Calculated properties

When La on Ca's site next to La on Ca's site in CaF2 (Fm-3m) is calculated with HSE06 (remark: another spin is within 0.1 eV), the net spin moment at charge 0 is 2 μB.
When tetragonal AlBeGaSe4 (I-4, No. 82) ((001)-plane biaxial strain: -1.6%) is calculated with r²SCAN, the frequency of the lowest Γ-point optical mode (negative values denote imaginary frequencies) is 97.27 cm-1.
We ran r²SCAN on the 193Ir Mössbauer spectrum of Ta6IrSn (Pm-3) and found that its Ir isomer shift δ (vs. Ir metal) is 1.11 mm/s and its quadrupole splitting ΔEQ of Ir is 0.00 mm/s.
When rhombohedral Cd3S3SeSn (R3m, No. 160) (same cell size and shape as Pb3SnS3Se) is calculated with PET-OMAD-S (machine-learned potential), the frequency of the lowest Γ-point optical mode (negative values denote imaginary frequencies) is -42.29 cm-1.